DFT results

Zn4SnGeSi2N8 [P1]; PW91; unit cell volume: 187.0 Å³; number of formula units Z: 1; volume per atom: 11.69 Å³
B2 ScCu [Pm-3m]; DFT-PBE; unit cell volume: 34.74 Å³; number of atoms in the cell: 2
HfGe2Te5 [Cmcm]; r²SCAN+rVV10; unit cell volume (32 atoms): 968.0 Å³
La2TaPt4Ge3 [P-4m2]; DFT (r2SCAN); unit cell volume (10 atoms): 198.2 Å³
β-SrHfS3; DFT (r2SCAN); unit cell volume (Z = 4): 456.0 Å³
NbCoSn half-Heusler; DFT-PBEsol; unit cell volume: 204.5 Å³; number of formula units Z: 4
AgCd2AlSe4 [I-42m]; r²SCAN+D3(BJ); unit cell volume (Z = 2): 420.2 Å³
Ca3Ag7Ga4 [C2/m]; DFT (r2SCAN); unit cell volume (28 atoms): 567.0 Å³
Rb2NaRuBr6 [P-3m1]; DFT (r2SCAN); unit cell volume: 334.2 Å³; number of formula units Z: 1
Y2RhSn [P21/m]; DFT (r2SCAN); unit cell volume: 199.2 Å³; number of atoms in the cell: 8
PtCuPS2 [Cmc21]; PET-MAD-S 1.6 (machine-learned potential); unit cell volume: 333.4 Å³; number of formula units Z: 4
ScSF [P4/nmm]; DFT (r2SCAN); unit cell volume (Z = 2): 82.44 Å³
AuTeI [P21/c]; SevenNet-l3i5+D3(BJ) (machine-learned potential) (remark: doubtful: it relaxed to a cell whose proportions differ from the given one's by over 8%); unit cell volume (12 atoms): 361.3 Å³
SrLi4P2 [Cmmm]; DFT (LDA); unit cell volume (14 atoms): 249.0 Å³; volume per atom: 17.79 Å³
Si9O17 [P31]; DFT (r2SCAN); unit cell volume: 986.7 Å³; number of formula units Z: 3
Sr2NbSnO6 [P4/mmm]; MACE-MPA-0 (machine-learned potential); unit cell volume (Z = 1): 138.9 Å³